DFT results

MgCsSb (P6̄m2) / r2SCAN+rVV10 / mass density: 3.83 g/cc / signed distance to the hull of all other phases (positive above): 138 meV/atom / cohesive energy: 2.42 eV/atom
SnZnNa₂S₄ (I4̄2m) / r2SCAN / mass density: 3.00 g/cc / signed distance to the hull of all other phases (positive above): 73 meV/atom / cohesive energy: 3.29 eV/atom
cubic chromium nitride / r2SCAN / mass density: 6.17 g/cc / cohesive energy: 5.00 eV/atom; vs observed: density = 6.1 g/cm³ (NaCl type, X-ray density, X-ray powder diffraction), cohesive energy = 5.15 eV per atom (rock-salt)
tetragonal bismuth oxybromide (P4/nmm) / PBE / mass density: 6.87 g/cc / signed distance to the hull of all other phases (positive above): -53 meV/atom / cohesive energy: 3.47 eV/atom; vs observed: density = 8.11 g/cm³ (tetragonal)
vulcanite copper monotelluride / r2SCAN / mass density: 6.58 g/cc / cohesive energy: 3.16 eV/atom / density of states at the Fermi level: 0.35 per eV per atom; vs observed: density = 7.1 g/cm³ (vulcanite, calculated from X-ray cell), cohesive energy = 578 kJ/mol (heats of formation)
scandium fluoride (P3̄c1) / r2SCAN / mass density: 4.34 g/cc / signed distance to the hull of all other phases (positive above): 168 meV/atom / cohesive energy: 5.75 eV/atom; vs observed: ScF3 (Pm-3m): density = 2.5 g/cm³, cohesive energy = 5.86 eV per atom (heats of formation)
neodymium hydroxide (P6₃/m) / r2SCAN+rVV10 / mass density: 4.91 g/cc / signed distance to the hull of all other phases (positive above): -62 meV/atom; vs observed: density = 4.88 g/cm³
niobium oxide dichloride (C2/m) / r2SCAN+rVV10 / mass density: 3.73 g/cc / signed distance to the hull of all other phases (positive above): -34 meV/atom / cohesive energy: 5.19 eV/atom
cubic dicalcium silicide / r2SCAN+rVV10 / mass density: 1.98 g/cc / signed distance to the hull of all other phases (positive above): 10 meV/atom / cohesive energy: 3.63 eV/atom; vs observed: Ca2Si (PbCl2 type, Pnma): density = 2.17 g/cm³
Sn₂In₇Cu₃S₁₆ (Pmm2) / r2SCAN / mass density: 4.82 g/cc / signed distance to the hull of all other phases (positive above): 10 meV/atom / cohesive energy: 3.59 eV/atom
VLi₃O₃ (R3m) / r2SCAN / mass density: 3.25 g/cc / signed distance to the hull of all other phases (positive above): 128 meV/atom / cohesive energy: 4.76 eV/atom
Be₄Ni₅B (P4/m) / r2SCAN / mass density: 6.65 g/cc / signed distance to the hull of all other phases (positive above): 35 meV/atom / cohesive energy: 4.85 eV/atom / density of states at the Fermi level: 0.41 per eV per atom